Computed values

| Crystal | Symmetry | Method | Remark | Result |
|---|---|---|---|---|
| PrOsIrB2 | Fdd2 | r²SCAN | 4f moments left out | net moment 0.00 μB/formula unit |
| Ga4Al2Te3S3 | Cmc21 | r2SCAN+rVV10 | - | net magnetic moment 0.00 μB/formula unit |
| tetragonal PbCaTiRuO$_{6}$ | I$\bar{4}$ | LDA | - | net moment m per formula unit 0.00 Bohr magnetons |
| monoclinic yttrium niobium oxide (YNbO$_{4}$) | P2/c | r²SCAN | - | magnetic moment 0.00 μB/formula unit |
| orthorhombic uranium iridium germanide (UIrGe) | Pnma | r²SCAN | - | net magnetic moment 0.00 μB per formula unit |
| tetragonal Sr-Mn-Sn compound SrMnSn | P4/nmm | r²SCAN | - | total spin moment 0.00 μB per formula unit |
| tetragonal Am-Cd-Bi compound AmCdBi$_{2}$ | I4/mmm | r2SCAN+rVV10 | - | total magnetic moment 0.00 μB/formula unit |
| tetragonal Hf-Co-Pd compound Hf$_{8}$CoPd$_{3}$ | P4/mmm | v2-sregTM | another spin order may be lower | net moment m per formula unit 0.76 Bohr magnetons |
| orthorhombic magnesium vanadium oxide (MgVO$_{3}$) | Cmcm | DSH | other calculations of this phase find no net moment | net magnetic moment 1.0 μB/formula unit |
| VRe2 | I4/mmm | r²SCAN | - | net magnetic moment 0.00 μB/formula unit |
| tetragonal Co-Pt compound CoPt$_{3}$ | P4/mmm | rSCAN | - | magnetic moment 3.23 μB/formula unit |
| Au2CrO2 | P-3m1 | LDA | doubtful: the k-mesh, or the interpolation on it, may be too coarse; another spin order may be lower | magnetic moment 2.70 μB/formula unit |
| tetragonal VBAsO | P4/nmm | vdW-DF-cx | other calculations of this phase find no net moment | net magnetic moment 2.66 μB per formula unit |
| tetragonal Ba-Sr-In compound Ba$_{4}$SrIn$_{5}$ | P4/mmm | r²SCAN | - | net magnetic moment 0.00 μB/formula unit |
| orthorhombic Zr-Ti-Zn compound ZrTi$_{3}$Zn | Cmcm | r²SCAN | - | net moment per formula unit 0.78 μB |
| cubic manganese iridium germanide (MnIr$_{2}$Ge) | Fm$\bar{3}$m | r²SCAN | another spin order may be lower | total spin moment 5.00 μB/formula unit |
| RbSiAsTe | P63mc | r²SCAN | - | magnetic moment 0.00 μB per formula unit |
| orthorhombic molybdenum chromium aluminum boride (MoCrAl$_{2}$B$_{2}$) | Amm2 | r²SCAN | - | net magnetic moment 0.00 μB per formula unit |
| triclinic La$_{3}$GdW$_{6}$O$_{23}$S | P1 | r²SCAN | the magnetic order is undecided | net magnetic moment 7.00 μB per formula unit |
| D019 WCo$_{3}$ | P6$_{3}$/mmc | optB86b-vdW | other calculations of this phase find no net moment | total magnetic moment per formula unit 0.72 μB |
| rhombohedral vanadium chloride (VCl$_{3}$) | R$\bar{3}$ | HSE06+D3 | - | total spin moment 2.0 μB/formula unit |
| Ba3NiAs2Cl4 | P21/m | r2SCAN+rVV10 | the magnetic order is undecided | net magnetic moment 0.6 μB/formula unit |
| hexagonal Nb$_{12}$Al$_{4}$SiC$_{6}$P | P$\bar{6}$ | r²SCAN | - | magnetic moment 0.00 μB/formula unit |
| TlGa2(BO3)3 | P-62c | r2SCAN+rVV10 | - | magnetic moment 0.00 μB/formula unit |